{"formula": "BaMg2Al2N4", "sg": "P4/m", "xc": "PBE", "unit cell volume [Å³]": 236.2, "number of formula units Z": 2}
{"formula": "ZrIrCuIn", "sg": "F-43m", "xc": "PBEsol", "unit cell volume [Å³]": 266.0, "number of formula units Z": 4}
{"formula": "Fe5Co2Pd3", "sg": "P4/mmm", "xc": "PBE", "unit cell volume (10 atoms) [Å³]": 129.6, "volume per atom [Å³]": 12.96}
{"formula": "SrPdSb", "sg": "Cmcm", "xc": "HSE06", "unit cell volume (12 atoms) [Å³]": 330.2}
{"formula": "AgSbSe2", "sg": "P3m1", "xc": "PBEsol", "unit cell volume [Å³]": 115.3, "number of atoms in the cell": 4, "volume per atom [Å³]": 28.84}
{"formula": "BaSnS3", "sg": "R-3c", "xc": "vdW-DF-C09", "unit cell volume (hexagonal axes, Z = 6) [Å³]": 764.7}
{"formula": "GaAl3N3P", "sg": "Amm2", "xc": "mBEEF", "unit cell volume [Å³]": 201.7, "number of atoms in the cell": 16}
{"formula": "Sc2Pd2Sn", "sg": "P4/mbm", "xc": "HSE06", "unit cell volume (10 atoms) [Å³]": 189.7}